Simulation summary

chromium metal (space group Im-3m) was studied in LDA, where its mean density of states in a window of roughly ±0.4 eV centred on EF equals 0.772 states/eV per atom.
Ca3In2Sn4 (space group C2/m) was studied in r2SCAN, where its shear modulus equals 14.9 GPa, its elastic modulus (E) equals 39.8 GPa, its Poisson's ratio equals 0.34, its theoretical density equals 5.22 g/cm3, its bulk modulus equals 39.4 GPa and its universal anisotropy index A^U equals 2.6.
Within r2SCAN, Ca3PtIn3Ge2 (space group P-62m) is found to have a R at λ = 450 nm of 56 %, a R at λ = 550 nm of 59 %, a R at λ = 633 nm of 51 % and a R at λ = 650 nm of 50 %.
Within r²SCAN+rVV10, CsPd2Cl5 (space group Pnma) is found to have a heat of formation of -1.1 eV atom⁻¹.
Cu2ZnSiSe3S (space group Cm) (at 600 K) was studied in r2SCAN, where its cutoff frequency for 50% of the phonon heat transport in 100 nm grains equals 41 cm^-1 and its cutoff frequency for 90% of the phonon heat transport in 100 nm grains equals 83 cm^-1.
Within r²SCAN-L, HfTi3Zn2 (space group P-3m1) (remark: doubtful) is found to have a magnetic moment of 0.5 μB/atom.
Within HSE06, the Al_Be defect in Cd3BeS4 (space group I-42m) is found to have a trap level Et − Ev (+1/0) of 2.67 eV and a trap depth Ec − Et (+1/0) of 0.04 eV.
Within r²SCAN with HSE06 band edges, Ba vacancy in BaTiO3 (space group C2221) (site 8c at 0.01 0.33 0.1) is found to have an unpaired-electron count n_unp at a net charge of +3 of 1, an unpaired-electron count n_unp at a net charge of +2 of 0.00 and an unpaired-electron count n_unp at a net charge of -2 of 0.00.